SrNiCuSi (P-3m1) was studied in r2SCAN, where its permittivity at 633 nm (ε1) equals -3.7 and its permittivity at 633 nm (ε2) equals 13. Cl6 Rb1 Sc1 Sn1 (#149) was studied in HSE06, where its computed band gap equals 4.20 eV. Within optB88-vdW, a Ta_Nb center in Nb1 Ru2 Ti1 (#123) (site fraction 1/8) (remark: doubtful: it includes the strain energy of another functional's geometry) is found to have a substitution energy of -0.37 eV. Cu2SiO3 (Imm2) was studied in HSE06, where its computed least direct gap equals 2.58 eV and its computed band gap with spin-orbit coupling equals 2.39 eV. Li4(BH4)(NH2)3 (I213) was studied in r2SCAN, where its rms displacement along one axis at 0 K (Li) equals 0.093 Å, its rms displacement along one axis at 0 K (B) equals 0.081 Å, its rms displacement along one axis at 0 K (N) equals 0.073 Å and its rms displacement along one axis at 0 K (H) equals 0.162 Å. Al6 La4 O24 Si1 Sr4 W1 (#65) was studied in r2SCAN, where its net magnetic moment equals 0.00 μB/atom. Within r2SCAN, Ir6 Mn1 Sc5 (#71) is found to have a net magnetic moment of 0.38 μB/atom. Al1 Lu3 O9 Si1 Yb1 (#14) was studied in r2SCAN (remark: with spin-orbit coupling), where its energy above competing phases equals 42 meV/atom. Ba1 Sr4 Te5 (#139) was studied in r²SCAN shifted to the HSE06 gap + spin-orbit coupling, where its refractive index at long wavelengths equals 2.33, its electronic permittivity equals 5.43, its refractive index at 589 nm equals 2.52, its birefringence at long wavelengths equals 0.001, its birefringence at 589 nm equals 0.006 and its onset of direct absorption at 1 per μm equals 2.70 eV. Within r²SCAN+rVV10, Ac4 Br5 Ir1 (#71) is found to have a reflectance (450 nm) of 19 %, a reflectance (550 nm) of 17 %, a reflectance (633 nm) of 21 % and a reflectance (650 nm) of 20 %. Within r2SCAN, Ca1 P1 Pt3 (#107) is found to have a formation energy of -0.95 eV/atom. Within r²SCAN+rVV10, telluronevskite (Bi3TeSe2) (P-3m1) is found to have a formation energy of -0.29 eV/atom. A Se_As center in As1 Ru1 V1 (#216) (growth conditions giving the lowest defect formation energy) was studied in r²SCAN with HSE06 band edges (remark: further charges may be stable), where its formation energy with Fermi level at valence band top (charge +1) equals 0.65 eV and its formation energy with Fermi level at valence band top (charge 0) equals 1.81 eV. melt-quenched amorphous GeSiTeSe (atomic ratio Ge:Si:Te:Se = 17:14:12:57) was studied in r²SCAN+rVV10 (remark: a learned potential made the glass), where its harmonic heat capacity (500 K) equals 0.316 J/(g K) and its harmonic heat capacity (600 K) equals 0.319 J/(g K). Al1 Rh3 (#221) (keeping the Rh₃Ga lattice) was studied in HSEsol+SOC, where its density of states within about 0.2 eV of the Fermi level equals 0.544 states/eV per atom and its mean Fermi velocity equals 4.826 10⁵ m/s. C₁₂H₁₀Br₄ (#2) was studied in r²SCAN+rVV10, where its energy above hull equals 149 meV/atom, its cohesive energy equals 4.69 eV/atom and its density equals 2.49 g/cm³.